Calculated properties

formula & space group & theory & result \\
\hline
FeCaC & P4/nmm, no. 129 & HSEsol & volume of the unit cell (Z = 2) 94.33 Å³ \\
Tl2ZnI4 & P21 & PET-OMAD-S (machine-learned potential) & volume of the unit cell (14 atoms) 532.5 Å³ \\
In₅Ag & P4/mmm, no. 123 & PBEsol & volume of the unit cell (Z = 1) 142.1 Å³ \\
PuCuAsO & P4/nmm & r2SCAN & volume of the unit cell 127.8 Å³; number of formula units Z 2 \\
Sn₃GaMnAg₇Te₄Se₈ & P1, no. 1 & r2SCAN+rVV10 & volume of the unit cell (Z = 1) 672.2 Å³; volume per atom 28.01 Å³ \\
Au2GaSn2 & Cmc21 & PBEsol & volume of the unit cell (Z = 4) 473.4 Å³; volume per atom 23.67 Å³ \\
AlScLa₂O₆ & P4/mmm, no. 123 & PET-MAD-S 1.6 (machine-learned potential) & volume of the unit cell (10 atoms) 119.9 Å³ \\
GaTa₂C MAX phase & P6₃/mmc, no. 194 & r2SCAN & volume of the unit cell 113.3 Å³; number of formula units Z 2 \\